Compound	Space group	Case	Functional	Remark	Result
FeSr<sub>2</sub>SbO<sub>6</sub>	I4/m	-	r2SCAN+U and HSE06	has imaginary modes	static dielectric constant 22
Pd3Ga	P63/mmc	-	DFT (PBEsol)	-	cell volume per atom 14 Å^3/atom
MgSc2Zn	P4/mmm	-	OFR2	doubtful	average Fermi velocity 2.180 10⁵ m/s
amorphous Sc<sub>0.4</sub>O<sub>0.6</sub>	-	ytterbium at the scandium position (Yb<sub>Sc</sub>), averaged over sites	hybrid DFT (HSE06)	this method missed its lab check; a learned potential made the glass	E<sub>t</sub> − E<sub>V</sub>, vertical transition -1 → 0 3.57 eV; vertical (Franck–Condon) -1 → 0 transition level below the CBM 1.92 eV
chalcopyrite Ga<sub>2</sub>AsP	-	(211) surface plane	DFT (r2SCAN)	-	surface formation energy 0.9 J m⁻²
Ni<sub>2</sub>Ac	P6/mmm	-	DFT (r2SCAN)	-	cell volume per atom 21 Å^3/atom
Ca2BiSb2	P4/mbm	-	r2SCAN+rVV10	-	calcium electric field gradient (V<sub>zz</sub>) 2.05 ×10²¹ V/m²; η<sub>Q</sub>(Ca) 0.39; magnitude of the Ca quadrupole coupling constant 2.03 MHz; highest Ca NQR frequency 0.428 MHz; bismuth electric field gradient (V<sub>zz</sub>) -68.0 ×10²¹ V/m²; η<sub>Q</sub>(Bi) 0.00
Ir<sub>6</sub>FeCr<sub>2</sub>	Fmmm	-	DFT (r2SCAN)	-	avg. Bader charge (Cr) 1.02 e; avg. Bader charge (Fe) 0.64 e; avg. Bader charge (Ir) -0.45 e
Rh<sub>2</sub>LaSi<sub>2</sub>	P4/nmm	-	DFT (r2SCAN)	-	ratio of absorption cross-section to particle volume for a small sphere suspended in water at wavelengths of 400 to 700 nm 20 μm²/μm³; ratio of absorption cross-section to particle volume for a small sphere suspended in water at wavelengths of 700 to 1350 nm 6.4 μm²/μm³
V<sub>6</sub>O<sub>11</sub>	Cmcm	-	hybrid DFT (HSE06)	-	max. abs. magnetic moment per V atom (within atomic spheres) 1.44 μ_B
Zr5Rh4Zn	P4/mmm	-	DFT (r2SCAN)	-	calculated electronic band gap 0.0 eV
CdMgTeSe	R3m	-	r2SCAN+rVV10	-	bulk modulus B<sub>0</sub> 45 GPa
LiFeAlH6	R3	-	DFT (r2SCAN)	-	G-modulus 47 GPa; tensile modulus 109 GPa
BeZn<sub>3</sub>Se<sub>4</sub>	I-42m	vanadium at the zinc position, 4d position, fractional coordinates 0, 0.5, 0.25	r2SCAN with HSE06 band edges	-	emission linewidth at 300 K for hole capture by the 0 charge state 0.35 eV
Co<sub>2</sub>CaSiP	I4mm	-	hybrid DFT (HSE06)	-	density of states within about 0.2 eV of the Fermi energy 0.218 states/eV per atom; Hill shear modulus 111.6 GPa; Hill-averaged Young's modulus 263.0 GPa; elastic tensor component C<sub>11</sub> 293.9 GPa; elastic tensor component C<sub>12</sub> 74.00 GPa; elastic tensor component C<sub>13</sub> 77.44 GPa
triuranium octoxide (U<sub>3</sub>O<sub>8</sub>)	P-62m	(10-10) surface plane, d<sub>slab</sub> = 11.7 Å	LDA+U	-	net magnetization 0.2 μ_B/atom